Computed values

Within r2SCAN meta-GGA, cubic perovskite AgF3Zn is found to have a shear modulus G of 30.7 GPa, a Young's modulus of 83.5 GPa, a Poisson coefficient of 0.36, a density of 6.04 g/cm^3, an inverse volume compressibility of 98.6 GPa and a universal anisotropy of 0.56.

Within r2SCAN meta-GGA, Mg6MnS8 (space group #225) is found to have a shear modulus G of 47.8 GPa, a Young's modulus of 117 GPa, a Poisson coefficient of 0.22, a density of 2.76 g/cm^3, an inverse volume compressibility of 70.7 GPa and a universal anisotropy of 0.00.

Within r2SCAN+U+rVV10, B2NiO6Sn (space group #148) is found to have a shear modulus G of 94 GPa and a Young's modulus of 242 GPa.

C6H7N2NaO6 (space group #2) was studied in r2SCAN+rVV10, where its shear modulus G equals 10.4 GPa, its Young's modulus equals 27.2 GPa, its Poisson coefficient equals 0.31, its density equals 1.76 g/cm^3, its inverse volume compressibility equals 21.6 GPa and its universal anisotropy equals 1.6.